Calculated properties

compound & space group & method & remark & total spin moment per formula unit [μB] \\
\hline
NiCo5 & P-62m & r2SCAN & - & 9.50 \\
Li8B7 & P-6m2 & PBE & - & 0.00 \\
Sn4ZnCu3Lu4 & P63/mmc & r2SCAN & - & 0.00 \\
NaLiGa2Te4 & C2 & r²SCAN+rVV10 & - & 0.00 \\
Sc4MoN4 & P4/nmm & r2SCAN & the magnetic order is undecided & 0.25 \\
Mg3Y6O2N2H2Se6 & P-1 & r2SCAN & - & 0.00 \\
VNaCs2I6 & P-3m1 & MS2 & another spin order may be lower & 2.0 \\
MnFeBiSrO6 & R3 & TPSS & - & 8.0 \\
Zr2Mn2CSi2 & I4/mmm & HSEsol & another spin order may be lower & 7.25 \\
Cs2LiScP2 & Ibam & HSEsol & - & 0.00 \\
KSn2P3O12 & R-3c & r2SCAN & - & 0.00 \\
Bi2TeS2 & R-3m & r²SCAN+rVV10 & - & 0.00 \\
SnTi2CaO6 & Pmn21 & r2SCAN & - & 0.00 \\
MgCu2Te2 & Fdd2 & r2SCAN & - & 0.00 \\
NbTi2CN2 & P-3m1 & r2SCAN & - & 0.00 \\
CaCuC2O6 & P-1 & r²SCAN+U & - & 1.0 \\